DFT results

- trigonal CaZn2P2 (#164): r²SCAN total spin moment 0.00 μB/formula unit
- cubic MgTlAs (#216): r²SCAN+rVV10 total spin moment 0.00 μB/formula unit
- orthorhombic Co2PdSiO4 (#42): mBEEF (remark: another spin order may be lower) total spin moment 6.0 μB/formula unit
- monoclinic Li2SeO4·H2O (#4): r²SCAN total spin moment 0.00 μB/formula unit